crystal  space group  theory  width of hyperbolic range [eV]  mean interband ε2 from 800 to 2500 nm
NaAg2PtBr8  P2/m  r²SCAN+rVV10  0.36  2.0
Mg3Ag2Bi  P4/mmm  DFT-r2SCAN  0.00  62
Zr2RuAg  P4/mmm  DFT-r2SCAN  0.00  34
Sc<sub>2</sub>Mg<sub>2</sub>CuAu<sub>2</sub>Zn  P-4m2  DFT-r2SCAN  0.00  35
LaHfPd<sub>4</sub>Al<sub>2</sub>  P-6m2  DFT-r2SCAN  0.00  28
CaAgAu<sub>2</sub>Zn<sub>4</sub>  R-3m  DFT-r2SCAN  0.00  37
YPd<sub>2</sub>GeSi  P4/nmm  DFT-r2SCAN  0.00  30
LaMg<sub>2</sub>  P6/mmm  DFT-r2SCAN  0.00  45
BaPd<sub>2</sub>GaAl<sub>2</sub>  Cmcm  DFT-r2SCAN  0.00  34
Sr<sub>2</sub>In<sub>7</sub>Si  P-4m2  DFT-r2SCAN  0.00  30
ordered ZnIn<sub>0.5</sub>Ga<sub>2.5</sub>  Immm  DFT-r2SCAN  0.00  104
Au<sub>7</sub>In<sub>2</sub>SnBi<sub>2</sub>  C2/m  DFT-r2SCAN  0.00  52
SrCoGa<sub>5</sub>  P4/mmm  DFT-r2SCAN  0.00  35
Ca3Ga2Sn2  Immm  DFT-r2SCAN  0.58  9.1
BaPdAuGaSn  P4/nmm  DFT-r2SCAN  0.00  34
Ti6PdSe2  P-62m  DFT-r2SCAN  0.00  50
Ca<sub>5</sub>MgZn<sub>6</sub>  Immm  DFT-r2SCAN  0.00  24
HfCu4Al8  I4/mmm  DFT-r2SCAN  0.00  64
ZrCuAu  P-6m2  DFT-r2SCAN  0.00  42
Sr2Pt4CuGe3  P-4m2  DFT-r2SCAN  0.00  30
BaNi<sub>2</sub>Sb<sub>2</sub>  C2/m  DFT-r2SCAN  0.00  24
Ta<sub>2</sub>Nb<sub>5</sub>Ir  I4/mmm  DFT-r2SCAN  0.00  53
La2PtCu  Pmc21  DFT-r2SCAN  0.00  41
Zn<sub>8</sub>Si  I4/mmm  DFT-r2SCAN  0.00  51
YIrGa<sub>4</sub>  Cmcm  DFT-r2SCAN  0.00  39
Mg<sub>2</sub>Cu  I4/mcm  DFT-r2SCAN  0.00  53
Mg4AgAl  I422  DFT-r2SCAN  0.00  63
ThNiIn  P-62m  DFT-r2SCAN  0.00  38
Y<sub>2</sub>Rh<sub>3</sub>CuGa<sub>4</sub>  P-4m2  DFT-r2SCAN  0.00  42
ScZr<sub>4</sub>S<sub>8</sub>  R-3m  DFT-r2SCAN  0.31  3.5
Y<sub>5</sub>Al<sub>3</sub>  I4/mcm  DFT-r2SCAN  0.00  37
La<sub>2</sub>Pt<sub>4</sub>Zn<sub>3</sub>Al  P-4m2  DFT-r2SCAN  0.00  47